{"formula": "Ca5La", "sg": "P4/mmm", "xc": "r²SCAN", "unit cell volume [Å³]": 255.5, "number of formula units Z": 1, "volume per atom [Å³]": 42.58}
{"formula": "Ca2NiGaGe2", "sg": "Pnnm", "xc": "GGA-PBE", "conventional cell volume (24 atoms) [Å³]": 503.3}